When monoclinic Tl3BiTe (P2_1/m, monoclinic) is calculated with r2SCAN+rVV10, the L* is 78, the a* value is 0.00, the yellowness (b*) is -2 and the CIE 1976 a,b chroma is 2. We ran r2SCAN with spin–orbit coupling on monoclinic C4H3N2O3PZn (P2_1/c, monoclinic) and found that its spin-splitting energy ΔE (VB) is 0.00 meV, its linear-in-k valence-band spin-splitting parameter is 0.00 eV Å, its conduction-band spin splitting is 0.00 meV and its spin-splitting parameter α of the conduction band is 0.00 eV Å. We ran r²SCAN on rhombohedral Sc4CoNi2Au (R-3m, rhombohedral) and found that its calculated band-gap energy (incl. SOC) is 0.00 eV. When a neutral barium antisite on the silver site (Ba_{Ag}) (site 2 of 3) in tetragonal Ba2Ag4Sn3Bi (P-4m2, tetragonal) (simulation box of 30 atoms) is calculated with r2SCAN+SOC, the density of electronic states g(E) within roughly 0.4 eV on either side of the Fermi level is 0.449 states/eV per atom. When Sr2Ga3Al4Si (P-4m2) is calculated with r²SCAN, the ρλ product along the least favorable axis is 97.0 ×10⁻¹⁶ Ω m². When CsCl-type SmRh(110) grown on monoclinic As2S3(010) is calculated with r2SCAN+rVV10, the shortest interatomic distance across the interface is 2.29 Å and the interfacial dipole is -1.40 eV. We ran LDA on cubic RbCoF3 (Pm-3m, cubic) (remark: the highest polar mode's; the same as its TO mode, since it is a metal in this method) and found that its zone-center LO phonon frequency is 429 cm^-1. We ran r²SCAN on tetragonal AgHfSb (P4/nmm, tetragonal) (remark: without LO-TO splitting) and found that its highest-frequency Γ mode without LO–TO splitting is 165 cm^-1. We ran r2SCAN+D3(BJ) on Hg3GeO4 (P1) (-1.5% biaxial strain in the (100) plane) and found that its lattice parameter along the a axis is 5.287 Å, its unit-cell parameter b is 5.439 Å, its unit-cell parameter c is 5.632 Å, its theoretical density is 9.000 g/cm³, its ⟨d_NN⟩ is 1.894 Å and its shortest bond length from Ge to its first coordination sphere is 1.737 Å. When orthorhombic Sc5SbS4 (Immm, orthorhombic) is calculated with r²SCAN, the heat of formation is -1.84 eV atom⁻¹. We ran r²SCAN on cubic TiCoNiSi (F-43m, cubic) and found that its theoretical density is 6.80 g/cm³. We ran r2SCAN with spin–orbit coupling on holes in Ca2MgWO6 (P21/c) (remark: The holes are so heavy that they may hop rather than move in bands, which the calculation assumes) and found that its 600 K Seebeck coefficient when doped to 1e+18 carriers per cubic centimeter is 888 μV K⁻¹, its 600 K Seebeck coefficient when doped to 1e+19 carriers per cubic centimeter is 690 μV K⁻¹, its 600 K Seebeck coefficient when doped to 1e+20 carriers per cubic centimeter is 492 μV K⁻¹ and its 600 K Seebeck coefficient when doped to 1e+21 carriers per cubic centimeter is 296 μV K⁻¹.